- Bi2CoAlO6 (space group No. 25): rev-vdW-DF2 (remark: not the ground state) unit cell volume 127.4 Å³, number of formula units Z 1, volume per atom 12.74 Å³
- Ni2GeS4 (space group No. 227): PBEsol unit cell volume 912.6 Å³, number of formula units Z 8
- CuGaO3 (space group No. 12): r²SCAN unit cell volume (Z = 8) 428.8 Å³
- GeB4O8 (space group No. 15): r²SCAN+rVV10 unit cell volume (Z = 4) 545.5 Å³, volume per atom 10.49 Å³
- La2TaNbO8 (space group No. 5): r²SCAN unit cell volume 332.2 Å³, number of formula units Z 2, volume per atom 13.84 Å³
- Ge3AsP2 (space group No. 12): r²SCAN+rVV10 unit cell volume 532.8 Å³, number of formula units Z 4, volume per atom 22.20 Å³
- RuSn2 (space group No. 140): GAM unit cell volume 236.8 Å³, number of formula units Z 4
- cubic BaF2 (space group Fm-3m): PBEsol (remark: doubtful) unit cell volume 230.5 Å³, number of atoms in the cell 12, volume per atom 19.21 Å³